Simulation summary

compound & space group & system & method & remark & result \\
\hline
Nb$_2$WSi$_6$ & C222 & - & GGA-PBEsol & - & density of states within about 0.2 eV of the Fermi level 0.319 states/eV per atom; shear modulus (Hill average) 155.9 GPa; Young's modulus (Hill average) 372.0 GPa; Poisson's ratio (Hill average) 0.193; longitudinal speed of sound in a polycrystal 7.601 km/s; transverse speed of sound in a polycrystal 4.689 km/s \\
rhombohedral Ba2 Ga1 O6 W1 & R$\bar{3}$m & - & r²SCAN+U shifted to the HSE06 gap & - & theoretical onset above band gap 0.07 eV; onset of direct absorption at 10 per μm 4.13 eV; direct absorption at 589 nm 2.1 per μm; efficiency of an ideal solar cell 0.5 μm thick by direct absorption 20.7 % \\
Pd2Sc2O7 & Fd-3m & holes & r²SCAN with spin–orbit coupling & - & Seebeck coefficient at 300 K (doping 1e+18 per cm³) 740 μV/K; Seebeck coefficient at 300 K (doping 1e+19 per cm³) 542 μV/K; Seebeck coefficient at 300 K (doping 1e+20 per cm³) 345 μV/K; Seebeck coefficient at 300 K (doping 1e+21 per cm³) 157 μV/K \\
CaAg$_6$F$_8$ & R$\bar{3}$ & - & r²SCAN & - & field gradient Vzz (Ag) 8.36 ×10²¹ V/m²; field gradient's asymmetry (Ag) 0.85; field gradient Vzz (Ca) 0.91 ×10²¹ V/m²; field gradient's asymmetry (Ca) 0.00; quadrupole coupling size (Ca) 0.902 MHz; highest NQR line (Ca) 0.193 MHz \\
Ca3LaS4 & Cmmm & - & r²SCAN & - & daylight through a 10 nm film 92 %; width of hyperbolic range 0.00 eV; mean interband ε2 from 800 to 2500 nm 0.59 \\
AgCuSn$_2$ & P4/mmm & - & PET-MAD-S 1.6 (machine-learned potential) & - & elastic constant C11 99.50 GPa; elastic constant C12 52.63 GPa; elastic constant C13 54.89 GPa; elastic constant C33 99.00 GPa; elastic constant C44 -5.88 GPa \\
ScNb$_3$C$_2$P$_2$ & P3m1 & - & r²SCAN & - & density of states within about 0.2 eV of the Fermi level 0.222 states/eV per atom \\
double perovskite La$_2$ZnPtO$_6$ (0 1 0) & - & 8.6 Å thick layer & r²SCAN+D3(BJ) & - & surface electron affinity 4.68 eV \\
CoSeO4·5H2O & P-1, #2 & - & r²SCAN+rVV10 & - & bulk modulus 39 GPa \\
SnN2S2 & C2/m & - & r²SCAN+rVV10 & - & vibrational free energy (50 K) 57 meV/atom; vibrational free energy (100 K) 52 meV/atom; vibrational free energy (200 K) 30 meV/atom; vibrational free energy (600 K) -138 meV/atom; vibrational free energy (1000 K) -376 meV/atom \\
marokite-type Mn$_3$O$_4$ & - & - & r²SCAN+U & - & elastic constant (C11) 251 GPa; elastic constant (C12) 87.7 GPa; elastic constant (C13) 88.4 GPa; elastic constant (C22) 271 GPa; elastic constant (C23) 120 GPa; elastic constant (C33) 333 GPa \\
Zr$_{12}$In$_3$Bi & Pmmm & - & r²SCAN & - & mean Bader basin volume (Zr) 20.3 Å³; mean Bader basin volume (In) 29.2 Å³; mean Bader basin volume (Bi) 31.7 Å³ \\
Zr6O2N & Pnnm & - & r²SCAN & - & unscreened plasma energy of free electrons 2.55 eV; least unscreened plasma energy over polarisations 2.17 eV; lowest plasmon 16.35 eV; sunlight absorbed by an opaque piece 50 %; daylight through a 10 nm film 27 %; width of hyperbolic range 0.00 eV \\
C15H8O7S & P-1 & - & r²SCAN+rVV10 & - & mean electron effective mass 2.50 m_e \\
CuCoPtS$_4$ & Imma & T = 600 K & r²SCAN & - & frequency below which heat is carried (50%) 54 cm-1; frequency below which heat is carried (90%) 116 cm-1 \\
Mg$_2$Ti$_3$O$_8$ & P$\bar{1}$ & - & PBE0 & without LO-TO splitting & highest zone-center phonon frequency 724 cm-1 \\
TlSeS$_2$ & P1 & - & r²SCAN+rVV10 & - & nearest neighbours (S–S) 2.04 Å; nearest neighbours (Se–S) 2.22 Å; nearest neighbours (Tl–S) 3.04 Å; nearest neighbours (Tl–Se) 3.06 Å \\
HgMnGa$_4$S$_8$ & P$\bar{4}$ & - & r²SCAN & - & distance to the next valence band of its spin 0.10 eV \\
HfCuGa$_2$ & Cmcm & - & r²SCAN & - & permittivity at 633 nm (ε1) 4.7; permittivity at 633 nm (ε2) 21 \\
stannite CuZn$_2$InSe$_4$ & - & - & HSE06 & - & theoretical least direct gap 1.44 eV; theoretical band gap with spin-orbit coupling 1.38 eV \\
AlB2-type MnB$_2$ & P6/mmm & - & r²SCAN & - & mean phonon frequency (Mn) 210 cm-1; mean phonon frequency (B) 633 cm-1 \\
Lu$_2$O$_2$Se & P6$_3$/mmc & - & r²SCAN & - & electron density of states mass 0.47 m_e; effective density of conduction states at 300 K 8e+18 per cm³; distance to the next conduction band 0.68 eV; hole mass 0.90 m_e; hole density of states mass 1.9 m_e; effective density of valence states at 300 K 6.7e+19 per cm³ \\
Ca2LiGa3Al4 & P-4m2 & - & mBEEF & - & volume 19.9 Å³/atom \\
SrSn$_3$Te$_4$ & P4/mmm & p-type carriers & r²SCAN with spin–orbit coupling & The undoped crystal's own electrons and holes change the coefficient by 10 μV/K or more up to 10¹⁸ per cm³ at 600 K and up to 10¹⁹ at 900 K, and the second set's often at heavier doping and lower temperature too. Those values hang on the gap, and on giving electrons and holes the same relaxation time. r2SCAN usually makes a gap too narrow. HSE06 gives these bands a gap of 0.29 eV & Seebeck coefficient at 300 K (doping 1e+18 per cm³) 210 μV/K; Seebeck coefficient at 300 K (doping 1e+19 per cm³) 163 μV/K; Seebeck coefficient at 300 K (doping 1e+20 per cm³) 70 μV/K \\